{"formula": "Mn3Sn", "sg": "Fm-3m", "case": "double counting: fixed, bands: r2scan, kelvin: 600", "xc": "r²SCAN+DMFT at 600 K with a fixed double counting, paramagnetic", "gap in the paramagnetic DMFT spectral function [eV]": 0.0, "maximum persistent local magnetic moment along one axis in the paramagnetic state (DMFT) [μB]": 3.54, "largest equal-time local moment along one axis in DMFT [μB]": 3.69, "measured": "Mn3Sn (P63/mmc): band gap = 0 eV (a metal, no gap)"}
{"formula": "Ga3Ru4Cr", "sg": "I4/mmm", "case": "double counting: fixed, kelvin: 600", "xc": "PBEsol+DMFT at 600 K with a fixed double counting, paramagnetic", "gap in the paramagnetic DMFT spectral function [eV]": 0.0, "DMFT mass enhancement": 1.80, "DMFT electronic specific heat coefficient per formula unit [mJ/(mol K²)]": 46.9, "maximum persistent local magnetic moment along one axis in the paramagnetic state (DMFT) [μB]": 1.70, "largest equal-time local moment along one axis in DMFT [μB]": 2.46}
{"formula": "VPS3", "sg": "C2/m", "case": "double counting: following, kelvin: 600", "xc": "r²SCAN+DMFT at 600 K, paramagnetic", "gap in the paramagnetic DMFT spectral function [eV]": 1.6, "maximum persistent local magnetic moment along one axis in the paramagnetic state (DMFT) [μB]": 2.86, "largest equal-time local moment along one axis in DMFT [μB]": 3.02}
{"formula": "Fe5GeSi4", "sg": "R-3m", "case": "u: 7.3, double counting: fixed, bands: pbesol, kelvin: 600", "xc": "PBEsol+DMFT at 600 K with U = 7.3 eV and a fixed double counting, paramagnetic", "gap in the paramagnetic DMFT spectral function [eV]": 0.0, "DMFT mass enhancement": 1.54, "DMFT electronic specific heat coefficient per formula unit [mJ/(mol K²)]": 16.7, "maximum persistent local magnetic moment along one axis in the paramagnetic state (DMFT) [μB]": 0.45, "largest equal-time local moment along one axis in DMFT [μB]": 1.70}